Computed values

| compound | symmetry | method | lowest zone-centre optic mode frequency (negative when imaginary) [1/cm] |
|---|---|---|---|
| Ta4Cr | R-3m | HSE03 | 123.9 |
| CdBe3S2Te2 | Pm | PET-MAD-S 1.6 (machine-learned potential) | 59.33 |